Computed values

* tetragonal VZrTi2N4 in P4/mmm: DFT (r2SCAN) density of states within about 0.2 eV of the Fermi level 0.500 states/eV per atom
* LaGe in Cmcm: DFT (r2SCAN) density 6.52 g/cm³, energy above competing phases -12 meV/atom, cohesive energy 4.85 eV/atom, states at Fermi level 0.63 per eV per atom
* rocksalt sodium chloride in Fm-3m: GW (G₀W₀@PBE) calculated band gap 8.07 eV [experiment: band gap 8.5 eV (rock-salt, approximate)]
* orthorhombic TiMoSi in Ima2: PET-MAD-S 1.6 (machine-learned potential) energy of formation -0.60 eV per atom